Computed values

| compound | symmetry | system | method | result |
|---|---|---|---|---|
| Al1 Pt3 | Pm-3m | under uniaxial strain of -2.25% in the [111] direction | MEAM (force field) | lowest zone-centre optic mode frequency (negative when imaginary) 127.8 cm⁻¹ |
| Ga1 Y1 Zn1 | P63/mmc | - | r²SCAN | bulk modulus B0 80 GPa |
| shandite-type Rh3Tl2S2 | - | - | PBEsol + SOC | ΔSC 0.68 meV; relative spread of the superconducting gap 41 %; London penetration depth λL 91 nm; superconducting coherence length 50 nm; phonon-enhanced Sommerfeld coefficient 21 mJ/(K² mol of formula units); DOS at EF summed over both spin channels 0.72 per eV per atom |
| C1 S1 Ti1 Zr1 | P63mc | - | r²SCAN | ρλ product along the least favorable axis 48.0 ×10⁻¹⁶ Ω m² |